DFT results

Sc2Rh3Ga (P-3m1)
functional: r2SCAN
conventional cell volume (12 atoms): 184.4 Å³
volume per atom: 15.37 Å³

LaGe₃ (Cmcm)
functional: r2SCAN
conventional cell volume: 371.7 Å³
number of atoms in the cell: 16

Ti2TaCu6Pt3 (Pmm2)
functional: LDA
conventional cell volume: 159.1 Å³
number of formula units Z: 1

FeSi-type RuSi (P213)
functional: r2SCAN
conventional cell volume (Z = 4): 104.2 Å³

Sr₃STe₂ (I4/mmm)
functional: PET-OMat-S (machine-learned potential)
conventional cell volume: 417.0 Å³
number of atoms in the cell: 12

Zr₂Zn₂Sn (Cmmm)
functional: vdW-DF3-opt1
conventional cell volume: 183.9 Å³
number of atoms in the cell: 10

Zr₂HfC₃ (I4/mmm)
functional: PBE
conventional cell volume (12 atoms): 154.7 Å³

MoMnFeAl (F4̄3m)
functional: PET-OMat-S (machine-learned potential)
conventional cell volume (16 atoms): 200.1 Å³

NiZnSn2 (P-3m1)
functional: r2SCAN
conventional cell volume: 76.19 Å³
number of formula units Z: 1
volume per atom: 19.05 Å³

MoSiB4 (Immm)
functional: r2SCAN
conventional cell volume (12 atoms): 104.2 Å³
volume per atom: 8.682 Å³

Li₂Fe₂NpO₆ (C2/m)
functional: r²SCAN+U
conventional cell volume (22 atoms): 247.7 Å³

Rb2NaP (P63/mmc)
functional: AM05
conventional cell volume: 271.5 Å³
number of formula units Z: 2
volume per atom: 33.94 Å³

Hf2ZrTiIr8Zn4 (Imm2)
functional: r2SCAN
conventional cell volume (32 atoms): 486.7 Å³
volume per atom: 15.21 Å³

KUBr₆ (Cc)
functional: r²SCAN+rVV10
conventional cell volume (Z = 4): 1193 Å³

B₅Se₉Cl₃ (P1)
functional: r²SCAN+rVV10
conventional cell volume (Z = 1): 424.3 Å³

Na₃GaI₄ (I4/mmm)
functional: AM05
conventional cell volume: 554.4 Å³
number of formula units Z: 2
volume per atom: 34.65 Å³

LiFeF₄ (I4̄)
functional: HISS
conventional cell volume (12 atoms): 301.1 Å³
volume per atom: 25.09 Å³

AgPbBi (C2/m)
functional: r2SCAN
conventional cell volume (Z = 4): 344.8 Å³

CsAlO2 (Fd-3m)
functional: r²SCAN0
conventional cell volume: 527.7 Å³
number of atoms in the cell: 32
volume per atom: 16.49 Å³

LaLuHgCd (F4̄3m)
functional: r2SCAN
conventional cell volume: 435.5 Å³
number of atoms in the cell: 16

α-strontium phosphate
functional: revPBE+D3
conventional cell volume (hexagonal axes, Z = 3): 503.5 Å³

HfZr₃Pd₂ (P4mm)
functional: PBEsol
conventional cell volume: 115.6 Å³
number of formula units Z: 1
volume per atom: 19.26 Å³

Ca₃Ti₂ON₄ (Immm)
functional: r²SCAN+rVV10
conventional cell volume (20 atoms): 272.6 Å³

ZrAuAl (P6̄m2)
functional: rev-vdW-DF2
conventional cell volume (Z = 2): 110.6 Å³